As40In9Se51 glass by r²SCAN+rVV10 (remark: a learned potential made the glass; its conductivities tend to be high) → 300 K min. thermal conductivity (Cahill-Pohl) 0.30 W m⁻¹ K⁻¹, Cahill-Pohl minimum thermal conductivity at high temperature 0.31 W m⁻¹ K⁻¹, compressional wave velocity 2.45 km/s, transverse elastic wave velocity 1.32 km/s
Ge11Te71Se18 glass by r²SCAN+rVV10 (remark: a learned potential made the glass; its conductivities tend to be high) → 300 K min. thermal conductivity (Cahill-Pohl) 0.23 W m⁻¹ K⁻¹, Cahill-Pohl minimum thermal conductivity at high temperature 0.24 W m⁻¹ K⁻¹, compressional wave velocity 2.16 km/s, transverse elastic wave velocity 1.18 km/s